Q: What does r2SCAN meta-GGA give for a (100)-oriented surface of Rh2ZnIn2 in P4/mbm (13.0-Å-thick slab)?
A: The density of states N(E) averaged over approximately E_F ± 0.2 eV is 0.448 states/eV per atom.

Q: What does HSE06+SOC give for p-type transport in strontium hafnate (SrHfO3) in R-3c?
A: The thermopower S with 1e+18 carriers/cm³ at 900 K is 884 μV/K, the thermopower S with 1e+19 carriers/cm³ at 900 K is 686 μV/K, the thermopower S with 1e+20 carriers/cm³ at 900 K is 488 μV/K and the thermopower S with 1e+21 carriers/cm³ at 900 K is 291 μV/K.

Task: estimate the r2SCAN+U result for Zn2FeCr3O8 in R-3m.
Answer: Zn 3d electron count per atom (filled states) 9.9, normalized first moment of the occupied Zn 3d projected density of states about the VBM -5.10 eV, Fe 3d electron count per atom (filled states) 5.6, normalized first moment of the occupied Fe 3d projected density of states about the VBM -6.18 eV, Cr 3d electron count per atom (filled states) 4.1 and normalized first moment of the occupied Cr 3d projected density of states about the VBM -2.18 eV

Q: What does r2SCAN shifted to the HSE06 gap give for RbLaPdO3 in C2/m?
A: The long-wavelength refractive index is 2.14, the electronic contribution to the dielectric constant is 4.58, the refractive index n (λ = 589 nm) is 2.24, the optical birefringence (λ → ∞) is 0.279, the birefringence at 589 nm is 0.376 and the optical absorption edge at 1 μm⁻¹ (direct transitions only) is 3.27 eV.

Task: estimate the r2SCAN meta-GGA result for HfZr2Ir in I-42m.
Answer: V_zz(Hf) 8.71 ×10²¹ V/m², size of the Hf NMR quadrupolar coupling C_Q 710 MHz and max. NQR freq. (Hf) 151 MHz

Q: What does r2SCAN meta-GGA give for Sc4MgIr2Zn in R-3m?
A: The λ at the reflectance dip is 530 nm and the dip reflectance is 37 %.

Q: What does r2SCAN with the coupling to phonons give for Y2NiBe2Si in Pmm2 (spin-orbit: if heavy)?
A: The Sommerfeld constant from r2SCAN with any spin-orbit coupling correction included is 11.75 mJ/(mol K²).

Task: estimate the r2SCAN meta-GGA result for MgGa2GeN4 in I-42m.
Answer: Pugh's ratio B/G 1.80, P-wave velocity V_P 7.73 km/s, transverse speed of sound 4.37 km/s, average speed of sound 4.86 km/s, Debye temperature 640 K and κ_L,min 1.8 W/(m K)